DFT results

MgCdSb4 (space group P21) | r²SCAN+rVV10 | formation energy: -0.1 eV/atom
Sc₂PdSi₃ (space group Fmmm) | r2SCAN | unscreened plasma energy of free electrons: 3.31 eV | least unscreened plasma energy over polarisations: 3.20 eV | lowest plasmon: 15.69 eV | sunlight absorbed by an opaque piece: 49 % | daylight through a 10 nm film: 22 % | width of hyperbolic range: 0.00 eV
WSe2 (space group Pa-3), at 8 GPa | LDA (remark: doubtful: it includes the strain energy of another functional's geometry) | enthalpy relative to the P-6m2 structure: 533.5 meV/atom
MgAl₂Se₄ (space group I4̄2m) | PET-OMat-S (machine-learned potential) | elastic constant C44: 20.77 GPa | Poisson's ratio (Hill average): 0.274
82.4SiO₂–17.6B₂O₃ glass (mol%) | r²SCAN+rVV10 (remark: a learned potential made the glass) | electronic dielectric constant: 2.13 | static dielectric constant: 3.66
Zr3RhPd2Al3 (space group P-62m) | r²SCAN-L | density of states within about 0.2 eV of the Fermi level: 0.624 states/eV per atom
huntite-type YbAl₃(BO₃)₄, 600 K | r2SCAN | lattice thermal conductivity: 3.7 W/(m K) | isotopically pure lattice thermal conductivity: 3.7 W/(m K) | lattice thermal conductivity in 100 nm grains: 3.5 W/(m K) | lattice thermal diffusivity: 0.95 mm²/s | isochoric heat capacity: 3.85 MJ/(m³ K) | heat capacity weighted anharmonic linewidth percent of frequency: 3.1
Mn₃PdN antiperovskite | r2SCAN | formation energy: -0.5 eV/atom